Calculated properties

Ru2MoZrAs2 (P21/m, no. 11), (101) facet / PET-MAD, on structures that it relaxed and DFT didn't (remark: on (101), nearest to Ru) / barrier to splitting gaseous N2 by a learned potential, which relaxed the structures: 0.54 eV / barrier to splitting adsorbed N2 by a learned potential, which relaxed the structures: 1.80 eV / transition-state energy for splitting N2 by a learned potential, which relaxed the structures: 0.54 eV / energy of N2's fragments side by side by a learned potential, which relaxed the structures: -2.24 eV